Compound	Symmetry	Case	Theory	Result
Cd5TeSe4	No. 156	(10-10) facet, Cd5Te2Se3 termination above Cd5Se5 and, on the other side, Cd5Se5 termination above Cd5Te2Se3	r2SCAN+rVV10	average surface energy 0.39 J m⁻²; half the trace of the mean surface stress tensor (tensile positive) 0.2 N/m
La3Co2Sn7	Cmmm	(001) surface, ending in La2Sn3 over LaCo2Sn4 and, on the other side, ending in LaCo2Sn4 over La2Sn3	DFT-r2SCAN	average surface energy 0.98 J m⁻²; half the trace of the mean surface stress tensor (tensile positive) 0.9 N/m
HfSb	P213	(111) surface, ending in half a plane of Sb over Hf and, on the other side, ending in half a plane of Sb over 3 Hf	DFT-r2SCAN	average surface energy 1.34 J m⁻²; half the trace of the mean surface stress tensor (tensile positive) 1.0 N/m
Fe2VGa	No. 225	(111) facet, V termination above Fe and, on the other side, Fe termination above Ga	DFT-r2SCAN	average surface energy 2.39 J m⁻²; half the trace of the mean surface stress tensor (tensile positive) -0.2 N/m
YNi2Si2	No. 139	(101) facet, Y termination above Ni and, on the other side, Ni termination above Si	DFT-r2SCAN	average surface energy 1.98 J m⁻²; half the trace of the mean surface stress tensor (tensile positive) 0.8 N/m
Cu2HgGeTe2Se2	C2	(110) surface, ending in half a plane of Hg over Te and, on the other side, ending in half a plane of Hg over Se	r2SCAN+rVV10	average surface energy 0.51 J m⁻²; half the trace of the mean surface stress tensor (tensile positive) -0.1 N/m
HfAg	No. 129	(101) facet, Hf termination above Hf and, on the other side, Ag termination above Ag	DFT-r2SCAN	average surface energy 1.88 J m⁻²; half the trace of the mean surface stress tensor (tensile positive) 2.1 N/m
C15 CaPd2	Fd-3m	(100) surface, ending in Ca over 2 Pd and, on the other side, ending in 2 Pd over Ca	DFT-r2SCAN	average surface energy 1.33 J m⁻²; half the trace of the mean surface stress tensor (tensile positive) 1.4 N/m
TaCrSi	P-62m	(11-21) surface, ending in 2 Si over 2 Ta and, on the other side, ending in CrSi over Ta	DFT-r2SCAN	average surface energy 2.72 J m⁻²; half the trace of the mean surface stress tensor (tensile positive) 1.8 N/m
SrNi2Rh3	No. 191	(10-11) facet, a half layer of Ni termination above Rh and, on the other side, a half layer of Ni termination above SrRh2	DFT-r2SCAN	average surface energy 1.83 J m⁻²; half the trace of the mean surface stress tensor (tensile positive) 1.3 N/m
Rh2CuGe	No. 225	(111) facet, Cu termination above Rh and, on the other side, Rh termination above Ge	DFT-r2SCAN	average surface energy 2.06 J m⁻²; half the trace of the mean surface stress tensor (tensile positive) 2.8 N/m
Ni2Zn3Ge	No. 227	(110) facet, a half layer of NiZn2 termination above Ge and, on the other side, a half layer of NiZn2 termination above Ni2Zn2Ge	DFT-r2SCAN	average surface energy 1.51 J m⁻²; half the trace of the mean surface stress tensor (tensile positive) 1.7 N/m
Fe5Ir	No. 65	(001) facet, Fe2Ir termination above 3 Fe and, on the other side, 3 Fe termination above Fe2Ir	DFT-r2SCAN	average surface energy 2.55 J m⁻²; half the trace of the mean surface stress tensor (tensile positive) 2.1 N/m
Ba4Si2Te5Se3	No. 1	(100) facet, a half layer of Se termination above Ba2SiTe2 and TeSe and, on the other side, a half layer of Se termination above Ba2SiTe2	r2SCAN+rVV10	average surface energy 0.44 J m⁻²; half the trace of the mean surface stress tensor (tensile positive) 0.1 N/m
alpha-PdSn2	-	(101) facet, Sn termination above 2 Sn and, on the other side, Pd termination above Pd	DFT-r2SCAN	average surface energy 0.73 J m⁻²; half the trace of the mean surface stress tensor (tensile positive) 0.7 N/m
NiCu3	Pm-3m	(110) surface, ending in NiCu over 2 Cu and, on the other side, ending in 2 Cu over NiCu	DFT-r2SCAN	average surface energy 2.06 J m⁻²; half the trace of the mean surface stress tensor (tensile positive) 1.5 N/m
TiNiIrPt	No. 47	(010) facet, TiPt termination above NiIr and, on the other side, NiIr termination above TiPt	DFT-r2SCAN	average surface energy 2.83 J m⁻²; half the trace of the mean surface stress tensor (tensile positive) 2.5 N/m
LaFe4Al8	No. 139	(101) facet, Al termination above Fe2Al2 and, on the other side, Al termination above LaFe2Al2	DFT-r2SCAN	average surface energy 1.66 J m⁻²; half the trace of the mean surface stress tensor (tensile positive) 0.8 N/m
Ba6Ni5O15	No. 155	(11-20) facet, 2 Ba termination above BaO2 and, on the other side, 3 Ba termination above 3 O	r2SCAN+U	average surface energy 0.81 J m⁻²; position of filled surface states above the valence band edge 0.46 eV; half the trace of the mean surface stress tensor (tensile positive) 1.7 N/m
Ti3Bi	Pm-3n	(110) surface, ending in Bi over Ti and, on the other side, ending in Ti over Ti and Ti	DFT-r2SCAN	average surface energy 1.44 J m⁻²; half the trace of the mean surface stress tensor (tensile positive) 2.3 N/m
MgB	No. 166	(10-11) facet, Mg termination above Mg and, on the other side, B termination above B	DFT-r2SCAN	average surface energy 1.52 J m⁻²; half the trace of the mean surface stress tensor (tensile positive) 0.8 N/m
Y2Mn2Si2C	No. 12	(20-1) facet, C termination above Y and, on the other side, Y termination above Mn	DFT-r2SCAN	average surface energy 2.01 J m⁻²; half the trace of the mean surface stress tensor (tensile positive) 0.4 N/m
Fe5Ni7	No. 12	(001) facet, Fe2Ni termination above FeNi2 and, on the other side, FeNi2 termination above FeNi2 and FeNi2	DFT-r2SCAN	average surface energy 2.50 J m⁻²; half the trace of the mean surface stress tensor (tensile positive) 2.5 N/m
CsCl-type ScPd	-	(100) facet, Sc termination above Pd and, on the other side, Pd termination above Sc	DFT-r2SCAN	average surface energy 1.72 J m⁻²; half the trace of the mean surface stress tensor (tensile positive) 0.8 N/m
A15 Mo3Al	Pm-3n	(111) surface, ending in 3 Mo over Al and, on the other side, ending in Al over 3 Mo	DFT-r2SCAN	average surface energy 3.32 J m⁻²; half the trace of the mean surface stress tensor (tensile positive) 2.3 N/m
naquite (FeSi)	-	(111) facet, Si termination above 3 Fe and, on the other side, Fe termination above 3 Si	DFT-r2SCAN	average surface energy 2.25 J m⁻²; half the trace of the mean surface stress tensor (tensile positive) 1.1 N/m
MnSnSb2O8	Cmmm	(001) surface, ending in MnO2 over SbO2 and, on the other side, ending in SbO2 over SnO2	DFT-r2SCAN	average surface energy 1.46 J m⁻²; half the trace of the mean surface stress tensor (tensile positive) 2.4 N/m
TbFe2Si2	No. 139	(101) facet, Tb termination above Fe and, on the other side, Fe termination above Si	DFT-r2SCAN	average surface energy 1.97 J m⁻²; half the trace of the mean surface stress tensor (tensile positive) -0.2 N/m
Ta4AlC3 MAX phase	-	(0001) facet, Ta termination above C and, on the other side, Al termination above Ta	DFT-r2SCAN	average surface energy 2.56 J m⁻²; half the trace of the mean surface stress tensor (tensile positive) 1.7 N/m
MgSnAsP	No. 9	(110) facet, a half layer of Mg termination above As and Mg and, on the other side, a half layer of Mg termination above As and Sn	r2SCAN+rVV10	average surface energy 0.96 J m⁻²; half the trace of the mean surface stress tensor (tensile positive) 0.7 N/m
BeCdGe2As4	No. 82	(001) facet, a half layer of As termination above CdGe and, on the other side, a half layer of As termination above BeGe	DFT-r2SCAN	average surface energy 0.79 J m⁻²; E_CBM − ESS (lowest unoccupied surface state) 0.15 eV; half the trace of the mean surface stress tensor (tensile positive) 1.0 N/m
Mn2CoAl	F-43m	(111) surface, ending in half a plane of Mn over Al and, on the other side, ending in half a plane of Mn over Mn and Co	DFT-r2SCAN	average surface energy 2.42 J m⁻²; half the trace of the mean surface stress tensor (tensile positive) 1.8 N/m